Calculated properties

At the MACE-MPA-0 (machine-learned potential) level, orthorhombic ZrSiGe2S8 [Immm, No. 71] shows a unit cell volume (Z = 2) of 496.5 Å³ and a volume per atom of 20.69 Å³.

According to PET-MAD-S 1.6+D3(BJ) (machine-learned potential), monoclinic La4SeS3At4 [Cm, No. 8] has a conventional cell volume of 885.4 Å³ and a number of atoms in the cell of 24.

According to optB88-vdW, YTiAl [P4/nmm] has a volume of the conventional unit cell of 134.6 Å³ and a number of atoms in the cell of 6.

According to r²SCAN, VRuNi [P-6m2] has a cell volume (3 atoms) of 37.23 Å³ and a volume per atom of 12.41 Å³.